DFT results

HSE06 gives As_Te-v_Cd in cadmium(II) telluride (CdTe) (remark: As_Te–v_Cd(+3) can rearrange into a lower defect; As_Te–v_Cd can rearrange into a lower defect; the host may rearrange around As_Te(+1)) an E_b for E_F at the VBM (energy released on pairing) of 2.39 eV.

HSE06 predicts that Ga_Ti-H_i in rutile titanium(IV) oxide (remark: sensitive to the host's soft mode) has an E_b for Fermi level at the host's own trapped hole's level (energy released on pairing) of -0.05 eV, an E_b for E_F at midgap (energy released on pairing) of 0.11 eV, an E_b for Fermi level at the host's own trapped electron's level (energy released on pairing) of 0.12 eV and an E_b for neutral pair from neutral constituents (energy released on pairing) of 2.98 eV.

r2SCAN predicts that F_O-v_Zr in hafnium zirconate (HfZrO4) (Pc) (ordered alloy structure) (remark: the host may rearrange around F_O–v_Zr(0); F_O–v_Zr can rearrange into a lower defect; the host may rearrange around v_Zr(-1); v_Zr can rearrange into a lower defect) has an E_b for (F_O–v_Zr)^0 formed from F_O^+ + v_Zr^- (energy released on pairing) of 0.91 eV.

r2SCAN predicts that Cd on Ga's site next to Fe on Ga's site in wurtzite GaN (P63mc) has an E_b for (Cd_Ga–Fe_Ga)^+ formed from Cd_Ga^+ + Fe_Ga^0 (energy released on pairing) of 0.69 eV, an E_b for (Cd_Ga–Fe_Ga)^0 formed from Cd_Ga^0 + Fe_Ga^0 (energy released on pairing) of 0.53 eV and an E_b for (Cd_Ga–Fe_Ga)^- formed from Cd_Ga^- + Fe_Ga^0 (energy released on pairing) of 0.08 eV.

HSE06 gives Be_Al-C_As in aluminium arsenide (AlAs) (remark: Be_Al–C_As(0) may not be converged) an E_b for (Be_Al–C_As)^0 formed from Be_Al^- + C_As^- + 2 h⁺ (energy released on pairing) of -0.24 eV.

PBE0 gives Mg_Zr-Si_Zr in baddeleyite (zirconium(IV) oxide) an E_b for (Mg_Zr–Si_Zr)^2- formed from Mg_Zr^2- + Si_Zr^0 (energy released on pairing) of 0.57 eV.

HSE06 gives F on O's site next to N on O's site in rutile GeO2 (P42/mnm) (remark: F_O–N_O(+6) may not be converged; the host may rearrange around F_O–N_O(+6); N_O(+5) can rearrange into a lower defect; N_O(+5) may not be converged; the host may rearrange around N_O(+5)) an E_b for E_F at the VBM (energy released on pairing) of -1.08 eV.

HSE06 predicts that Si on Ga's site next to interstitial H in CuAu-I ordered InGaAs2 (P-4m2) (an ordered alloy) (remark: Si_Ga–H_i(+2) can rearrange into a lower defect) has an E_b for (Si_Ga–H_i)^2+ formed from Si_Ga^+ + H_i^+ (energy released on pairing) of -0.20 eV.

PBE0 gives Al_Si-F_O in zirconium(IV) silicate (ZrSiO4) (I4_1/amd) an E_b for (Al_Si–F_O)^+ formed from Al_Si^0 + F_O^+ (energy released on pairing) of 0.63 eV, an E_b for (Al_Si–F_O)^0 formed from Al_Si^- + F_O^+ (energy released on pairing) of 1.04 eV and an E_b for (Al_Si–F_O)^- formed from Al_Si^- + F_O^0 (energy released on pairing) of 0.71 eV.

PBE0 gives Ti on Hf's site next to Y on Hf's site in monoclinic HfO2 (P21/c) an E_b for (Ti_Hf–Y_Hf)^0 formed from Ti_Hf^0 + Y_Hf^0 (energy released on pairing) of 0.38 eV, an E_b for (Ti_Hf–Y_Hf)^- formed from Ti_Hf^0 + Y_Hf^- (energy released on pairing) of 0.19 eV, an E_b for (Ti_Hf–Y_Hf)^2- formed from Ti_Hf^- + Y_Hf^- (energy released on pairing) of -0.14 eV and an E_b for (Ti_Hf–Y_Hf)^3- formed from Ti_Hf^2- + Y_Hf^- (energy released on pairing) of -0.37 eV.

HSE06 gives Ga_Al-v_Al in theta-aluminum(III) oxide (C2/m) (remark: Ga_Al–v_Al(-3) may not be converged; v_Al(-3) may not be converged) an E_b for E_F at midgap (energy released on pairing) of 0.13 eV and an E_b for E_F at the CBM (energy released on pairing) of 0.13 eV.

HSE06 predicts that a vacancy of O next to interstitial H in β-Ga2O3 (C2/m) (remark: the atom fills the vacancy) has an E_b for (v_O–H_i)^+ formed from v_O^0 + H_i^+ (energy released on pairing) of 0.47 eV.

HSE06 gives O on C's site next to P on C's site in C (Fd-3m) an E_b for E_F at the VBM (energy released on pairing) of -0.65 eV, an E_b for E_F at midgap (energy released on pairing) of 1.65 eV, an E_b for E_F at the CBM (energy released on pairing) of 5.16 eV and an E_b for neutral pair from neutral constituents (energy released on pairing) of 3.79 eV.

HSE06 gives F_S-Ta_Mo in 2H-moly disulfide an E_b for E_F at the VBM (energy released on pairing) of 0.83 eV, an E_b for E_F at midgap (energy released on pairing) of 0.67 eV, an E_b for E_F at the CBM (energy released on pairing) of 0.29 eV and an E_b for neutral pair from neutral constituents (energy released on pairing) of 1.39 eV.

HSE06 predicts that S_Si-N_i in elemental silicon (Si) has an E_b for (S_Si–N_i)^+ formed from S_Si^+ + N_i^0 (energy released on pairing) of 1.86 eV and an E_b for (S_Si–N_i)^0 formed from S_Si^+ + N_i^- (energy released on pairing) of 1.62 eV.

HSE06 predicts that P on C's site next to interstitial C in 4H-SiC (P63mc) (remark: P_C–C_i(+3) has rearranged away from the named sites) has an E_b for (P_C–C_i)^3+ formed from P_C^+ + C_i^2+ (energy released on pairing) of -0.78 eV.